Task: estimate the r²SCAN with HSE06 band edges result for a vacant Al site in GaAl7N8 in #8 (4b site (0.33, 0.25, 0.17), under growth conditions most favorable to the defect) (remark: further charges may be stable).
Answer: defect formation energy E^f for a mid-gap Fermi level 6.63 eV

Task: estimate the r²SCAN with HSE06 band edges result for In on Cd's site in BiCdS2Br in C2/m (site 2a at 0 0 0, in the growth that favours it most).
Answer: defect formation energy E^f for a mid-gap Fermi level -0.27 eV

Q: What does r²SCAN+rVV10 with HSE06 band edges give for interstitial H in Ca8AsP3I4 in R-3m (in the growth that favours it most)?
A: The defect formation energy E^f for a mid-gap Fermi level is 1.10 eV.

Task: estimate the r²SCAN+rVV10 with HSE06 band edges result for Ga-site Mg in chalcopyrite silver gallium selenide in #122 (at the defect's most favorable μ limit).
Answer: defect formation energy E^f for a mid-gap Fermi level 0.34 eV